First-principles data

At the r²SCAN level, VNiIrGa (I-4m2) shows an interband contribution to ε2 at 3 eV of 27 and an interband contribution to ε2 at 5 eV of 9.5.
At the r2SCAN+rVV10 level, PtIn2Se5 (C2/m) shows an atomic volume of 25.0 A^3/atom.